When B20 BeAu is calculated with PET-MAD-S 1.6 (machine-learned potential), the cell volume V (8 atoms) is 103.8 Å³. When BiTl [Pm$\bar{3}$m, #221] is calculated with r2SCAN+rVV10, the cell volume V is 60.02 Å³ and the number of atoms in the cell is 2. When SrO2 [Pnma] is calculated with PBEsol, the cell volume V (Z = 4) is 205.3 Å³. We ran optB88-vdW on MoTi$_2$GeSi$_5$ [C2, #5] and found that its cell volume V is 260.9 Å³, its number of formula units Z is 2 and its volume per atom is 14.49 Å³. When AgF [C2/c] is calculated with r²SCAN, the cell volume V is 228.5 Å³ and the number of atoms in the cell is 16. When Sr4Zn2SbP3 [Cm] is calculated with r²SCAN, the cell volume V is 537.2 Å³, the number of atoms in the cell is 20 and the volume per atom is 26.86 Å³. We ran optB88-vdW on AlCu$_2$Y [R$\bar{3}$m, #166] and found that its cell volume V (hexagonal axes, Z = 3) is 210.6 Å³. We ran rVV10 on C$_6$H$_2$Br$_2$N$_2$O [P2$_1$2$_1$2$_1$, #19] and found that its cell volume V is 716.9 Å³ and its number of atoms in the cell is 52. When FeYSi [Pnma, #62] is calculated with r²SCAN, the cell volume V (12 atoms) is 216.1 Å³. We ran MACE-MPA-0 (machine-learned potential) on TaSi [P63/mmc] and found that its cell volume V (Z = 2) is 83.44 Å³. When Bi$_2$AgO$_4$ [P4/ncc, #130] is calculated with r²SCAN, the cell volume V (Z = 4) is 472.6 Å³. We ran HSE06 on Cd$_2$Ag$_2$Sr$_3$P$_4$ [P$\bar{3}$m1, #164] and found that its cell volume V is 260.6 Å³ and its number of formula units Z is 1.